Calculated properties

r2SCAN predicts that tetragonal IrTaTi2 [P4/mmm, tetragonal] has a formation energy of -0.55 eV per atom.
r2SCAN+rVV10 gives orthorhombic C10H6OS2 [P2_12_12_1, orthorhombic] a formation energy of 0.03 eV per atom.
r2SCAN predicts that trigonal In6P5Sb [P3m1, trigonal] has a formation energy of -0.31 eV per atom.
PBEsol predicts that rhombohedral Cu3NiCo4 [R-3m, rhombohedral] has a formation energy of 0.13 eV per atom.